When Sn$_{2}$CaO$_{4}$ (space group Imma, orthorhombic) is calculated with r²SCAN, the B/G ratio is 4.03, the compressional wave velocity is 4.41 km/s, the transverse speed of sound is 1.90 km/s, the mean sound velocity v$_{m}$ is 2.15 km/s, the T$_{D}$ is 257 K and the κ$_{L}$,min is 0.74 W/m·K.
We ran r²SCAN on KSn$_{4}$P$_{3}$O$_{12}$ (space group R3c, rhombohedral) and found that its B/G ratio is 1.00, its compressional wave velocity is 3.05 km/s, its transverse speed of sound is 1.99 km/s, its mean sound velocity v$_{m}$ is 2.19 km/s, its T$_{D}$ is 252 K and its κ$_{L}$,min is 0.59 W/m·K.
We ran r²SCAN on IrYH$_{6}$ (space group R-3m, rhombohedral) and found that its B/G ratio is 1.75, its compressional wave velocity is 4.59 km/s, its transverse speed of sound is 2.61 km/s, its mean sound velocity v$_{m}$ is 2.90 km/s, its T$_{D}$ is 426 K and its κ$_{L}$,min is 1.3 W/m·K.
When Al$_{6}$Tc (space group Cmcm, orthorhombic) is calculated with r²SCAN (remark: metallic, and in good metals electrons carry most of the heat), the B/G ratio is 1.59, the compressional wave velocity is 7.45 km/s, the transverse speed of sound is 4.36 km/s, the mean sound velocity v$_{m}$ is 4.83 km/s, the T$_{D}$ is 572 K and the κ$_{L}$,min is 1.4 W/m·K.
When GaCoMnCr (space group F-43m, cubic) is calculated with r²SCAN (remark: metallic, and in good metals electrons carry most of the heat), the B/G ratio is 1.69, the compressional wave velocity is 5.41 km/s, the transverse speed of sound is 3.11 km/s, the mean sound velocity v$_{m}$ is 3.45 km/s, the T$_{D}$ is 439 K and the κ$_{L}$,min is 1.2 W/m·K.
When AgTe$_{3}$ (space group Im-3m, cubic) is calculated with r2SCAN+rVV10 (remark: metallic, and in good metals electrons carry most of the heat), the B/G ratio is 2.54, the compressional wave velocity is 3.54 km/s, the transverse speed of sound is 1.80 km/s, the mean sound velocity v$_{m}$ is 2.02 km/s, the T$_{D}$ is 198 K and the κ$_{L}$,min is 0.43 W/m·K.
When CuSr$_{2}$F$_{6}$ (space group Cmce, orthorhombic) is calculated with r²SCAN, the B/G ratio is 2.33, the compressional wave velocity is 5.13 km/s, the transverse speed of sound is 2.68 km/s, the mean sound velocity v$_{m}$ is 3.00 km/s, the T$_{D}$ is 363 K and the κ$_{L}$,min is 0.96 W/m·K.
We ran r²SCAN on Ni2RuSe4 (space group P-1) (remark: metallic, and in good metals electrons carry most of the heat) and found that its B/G ratio is 1.93, its compressional wave velocity is 4.86 km/s, its transverse speed of sound is 2.69 km/s, its mean sound velocity v$_{m}$ is 3.00 km/s, its T$_{D}$ is 346 K and its κ$_{L}$,min is 0.85 W/m·K.
When SnPd$_{4}$CaP$_{2}$ (space group P4/mmm, tetragonal) is calculated with r²SCAN (remark: metallic, and in good metals electrons carry most of the heat), the B/G ratio is 4.33, the compressional wave velocity is 4.61 km/s, the transverse speed of sound is 1.94 km/s, the mean sound velocity v$_{m}$ is 2.19 km/s, the T$_{D}$ is 250 K and the κ$_{L}$,min is 0.70 W/m·K.
When SnCr$_{2}$TeO$_{8}$ (space group Cmmm, orthorhombic) is calculated with r2SCAN+U, the B/G ratio is 1.91, the compressional wave velocity is 7.75 km/s, the transverse speed of sound is 4.31 km/s, the mean sound velocity v$_{m}$ is 4.80 km/s, the T$_{D}$ is 645 K and the κ$_{L}$,min is 1.9 W/m·K.
We ran r²SCAN on GaSc$_{2}$Si (space group Amm2, orthorhombic) (remark: metallic, and in good metals electrons carry most of the heat) and found that its B/G ratio is 1.41, its compressional wave velocity is 6.71 km/s, its transverse speed of sound is 4.05 km/s, its mean sound velocity v$_{m}$ is 4.48 km/s, its T$_{D}$ is 499 K and its κ$_{L}$,min is 1.2 W/m·K.
We ran r²SCAN on Ca2Y3Pt2 (space group C2/m) (remark: metallic, and in good metals electrons carry most of the heat) and found that its B/G ratio is 1.85, its compressional wave velocity is 3.62 km/s, its transverse speed of sound is 2.03 km/s, its mean sound velocity v$_{m}$ is 2.26 km/s, its T$_{D}$ is 221 K and its κ$_{L}$,min is 0.46 W/m·K.
When C3H5N5 (space group P21/c) is calculated with r2SCAN+rVV10, the B/G ratio is 2.55, the compressional wave velocity is 3.80 km/s, the transverse speed of sound is 1.93 km/s, the mean sound velocity v$_{m}$ is 2.16 km/s, the T$_{D}$ is 314 K and the κ$_{L}$,min is 1.0 W/m·K.
When InPd$_{8}$Fe$_{2}$ (space group C2/m, monoclinic) is calculated with r²SCAN (remark: metallic, and in good metals electrons carry most of the heat), the B/G ratio is 3.17, the compressional wave velocity is 4.70 km/s, the transverse speed of sound is 2.21 km/s, the mean sound velocity v$_{m}$ is 2.49 km/s, the T$_{D}$ is 301 K and the κ$_{L}$,min is 0.84 W/m·K.
When Cr$_{2}$P (space group P-62m, hexagonal) is calculated with r²SCAN (remark: metallic, and in good metals electrons carry most of the heat), the B/G ratio is 1.38, the compressional wave velocity is 6.14 km/s, the transverse speed of sound is 3.73 km/s, the mean sound velocity v$_{m}$ is 4.12 km/s, the T$_{D}$ is 519 K and the κ$_{L}$,min is 1.4 W/m·K.
When Al$_{2}$Mg$_{15}$Sr$_{2}$ (space group R-3m, rhombohedral) is calculated with r²SCAN (remark: metallic, and in good metals electrons carry most of the heat), the B/G ratio is 1.23, the compressional wave velocity is 6.01 km/s, the transverse speed of sound is 3.76 km/s, the mean sound velocity v$_{m}$ is 4.14 km/s, the T$_{D}$ is 423 K and the κ$_{L}$,min is 0.89 W/m·K.